Within r2SCAN+U, NiSeO4 (Pmn21) is found to have a unit cell volume (Z = 2) of 136.9 Å³ and a volume per atom of 11.41 Å³. rhombohedral MoCu5 (R-3c, rhombohedral) was studied in r2SCAN, where its unit cell volume (hexagonal axes, 36 atoms) equals 444.4 Å³ and its volume per atom equals 12.35 Å³.